DFT results

Calculations on CoNiAuCuN (space group Pmmm) with DFT-PBEsol yield a net magnetic moment μ of 0.24 μB/atom.
Calculations on NaNbO3 (space group R3c) (at 600 K) with DFT-r2SCAN yield a cutoff frequency for 50% of the phonon heat transport in 100 nm grains of 102 cm^-1 and a cutoff frequency for 90% of the phonon heat transport in 100 nm grains of 399 cm^-1.
Calculations on monoclinic NdP5 (space group P21/m, #11) with DFT-r2SCAN yield a hole eff. mass (14° from a) of 0.41 m_0, an effective mass of holes in the b direction of 0.72 m_0 and a hole effective mass at 14° from the normal to the ab plane of 2.4 m_0.
With DFT-r2SCAN, we obtain for the 119Sn Mössbauer spectrum of CaY2Sn2 (space group P4/mbm) a Sn Mössbauer isomer shift with respect to CaSnO3 or SnO2 of 1.81 mm/s, a quadrupole splitting ΔEQ of Sn of -1.45 mm/s, an electric field gradient (EFG) Vzz at tin nuclei of 17.5 ×10²¹ V/m² and an asymmetry parameter of the electric field gradient at Sn of 0.00.
With DFT-r2SCAN, we obtain for tetragonal In5AgMg4 (space group P4/mmm, #123) a lattice parameter along the a axis of 3.206 Å, a cell parameter along the c axis of 21.56 Å, a density of 5.838 g/cm3, a mean nearest-neighbor separation of 3.112 Å and a shortest interatomic distance of 3.027 Å.
Calculations on VSbS3 (space group Pnma) with r2SCAN+rVV10 yield a valence-band effective DOS at 300 K of 1e+19 per cm³, a ΔE to next VB (same spin) of 0.16 eV and an E_VBM − E_VBM(opposite spin) of 0.75 eV.
Calculations on triclinic VZnSiO5 (space group P-1, #2) (at 300 K) with r2SCAN+U yield a cubic anharmonic force as a percentage of the harmonic force at classical thermal displacements of 15, a percent 4-phonon contribution to τ⁻¹ of heat-carrying phonons of 12 and a coherences' conductivity κC as a percentage of total lattice thermal conductivity of 14.
Calculations on Pt2InAl (space group P63/mmc) with DFT-r2SCAN yield a mean Bader charge on platinum atoms of -1.50 e, a mean Bader charge on indium atoms of 0.92 e and a mean Bader charge on aluminum atoms of 2.08 e.
Calculations on half-Heusler IrTiAs (space group F-43m, #216) with DFT-HSE06 yield a calculated min. direct gap of 1.55 eV, a calculated Eg (with SOC) of 1.42 eV and a calculated spin-orbit-corrected direct band-gap energy of 1.42 eV.
With DFT-r2SCAN, we obtain for tetragonal YCaB12 (space group P4/mmm, #123) an electric field gradient (EFG) Vzz at calcium nuclei of 0.08 ×10²¹ V/m², an asymmetry parameter of the electric field gradient at Ca of 0.00, a magnitude of CQ(Ca) of 0.078 MHz, a frequency of the uppermost Ca NQR line of 0.017 MHz, an electric field gradient (EFG) Vzz at yttrium nuclei of -0.04 ×10²¹ V/m² and an asymmetry parameter of the electric field gradient at Y of 0.00.
Calculations on MgZnS2 (space group Pmn21) with DFT-r2SCAN yield a specific heat cv at 298 K of 0.576 J/(g K).
With r2SCAN+rVV10, we obtain for monoclinic AcPr2Tl3S6 (space group C2/m, #12) a Pr–S nearest-neighbor distance of 2.87 Å, an Ac–S nearest-neighbor distance of 2.97 Å and a Tl–S nearest-neighbor distance of 3.20 Å.
With DFT-r2SCAN, we obtain for tetragonal TiSc2SiC (space group P4/mmm, #123) a heat of formation of -0.74 eV per atom.
With r2SCAN+rVV10 with HSE06 band edges, we obtain for a magnesium substitutional on actinium (MgAc) in hexagonal AcCl3 (actinium chloride) (space group P63/m, #176) a number of unpaired spins in charge state +3 of 0.00, a number of unpaired spins in charge state +1 of 0.00, a number of unpaired spins in charge state 0 of 1 and a number of unpaired spins in charge state -1 of 0.00.
Calculations on rhombohedral GaZn3B6PO12 (space group R3m, #160) with DFT-r2SCAN yield an rms displacement of P along c at 298 K of 0.067 Å, a P RMS displacement ⊥ c at 298 K of 0.073 Å, an rms displacement of O along c at 298 K of 0.066 Å and an O RMS displacement ⊥ c at 298 K of 0.066 Å.
With r2SCAN with HSE06 band edges, we obtain for a fluorine substitutional on selenium (FSe) in tetragonal AlZn2CuSe4 (space group I-42m, #121) (in the growth that favours it most) a formation energy with the Fermi level at midgap of 2.21 eV.
Calculations on CsCr3O8 (space group Pnma) with r2SCAN+U yield a convex hull distance ΔE_hull of 6 meV atom⁻¹ and a density of 3.73 g/cm3.
Calculations on orthorhombic HfGeS3 (space group Pnma, #62) with DFT-HSE06 yield a calculated min. direct gap of 1.71 eV, a calculated Eg (with SOC) of 1.69 eV and a calculated spin-orbit-corrected direct band-gap energy of 1.71 eV.
With DFT-r2SCAN, we obtain for Hf2ZrC3 (space group Pnma) a Bader volume averaged over Hf sites of 11.2 Å^3, a Bader volume averaged over Zr sites of 11.2 Å^3 and a Bader volume averaged over C sites of 14.1 Å^3.
Calculations on hexagonal Pb3RaO4 (space group P-62c, #190) with DFT-HSE06 yield a calculated min. direct gap of 2.90 eV, a calculated Eg (with SOC) of 2.82 eV and a calculated spin-orbit-corrected direct band-gap energy of 2.82 eV.
With DFT-r2SCAN, we obtain for orthorhombic IrNi3Hf4 (space group Pmm2, #25) a hyperbolic bandwidth of 0.00 eV and a mean imaginary part of the interband dielectric function from 800 to 2500 nm of 45.
Calculations on monoclinic RhZnNa2O4 (space group P2/m, #10) with DFT-HSE06 yield a calculated min. direct gap of 1.02 eV, a density of 5.36 g/cm3 and an energy relative to competing phases of 14 meV atom⁻¹.
With r2SCAN+rVV10, we obtain for a monoclinic CaSb2F8(20-1) slab (space group C2/m, #12) (terminated by F over F) a vertical relaxation of surface fluorine (negative towards the centre of the slab) of -1.54 Å.
With DFT-r2SCAN, we obtain for β1-trinickel silicide an ε1 at 633 nm of -14 and an absorptive part ε2 of the complex permittivity for 633 nm light of 31.